Compound	Symmetry	Method	Remark	Magnetic moment [μB per formula unit]
trigonal ScIn$_5$O$_4$	P$\bar{3}$m1	r²SCAN	-	0.00
hexagonal Y$_2$In	P6$_3$/mmc	GGA-PBE	-	0.44
tetragonal SrCrHO$_2$	P4/mmm	r²SCAN	-	0.00
monoclinic LiLuW$_2$O$_8$	P2/c	r2SCAN+rVV10	-	0.00
cubic ZrFeRhAl	F$\bar{4}$3m	r²SCAN	-	0.00
trigonal SrGaOsO$_6$	P312	r²SCAN	-	0.00
cubic V$_4$Co$_2$C	Fd$\bar{3}$m	r²SCAN	-	3.82
CaN2	I4/mmm	r²SCAN	-	0.00
WB2C2	P63/mmc	HSE	-	0.00
URu3B2	P6/mmm	LDA	-	1.17
Sc2TiPt3	Immm	r²SCAN	-	0.00
hexagonal LuRe$_3$B$_2$	P6/mmm	r²SCAN	-	0.00
CuInP4	F222	r²SCAN	-	0.00
tetragonal Cs$_9$GdTe$_8$	I$\bar{4}$	GGA-PBE	-	7.00
PtFeNi2	Pmmm	revPBE	not the ground state	0.00
tetragonal Ni$_{15}$PtGe$_4$	P4/mmm	r²SCAN	the magnetic order is undecided	4.17